DFT results

formula & symmetry & theory & calculated band-gap energy (incl. SOC) [eV] & crystallographic density Dx [g/cm^3] & energy above the convex hull of competing phases [meV atom⁻¹] \\
\hline
As₁₂Ge₇Mg₈P₄Si & P1, triclinic & r2SCANh & 1.98 & 3.85 & 15 \\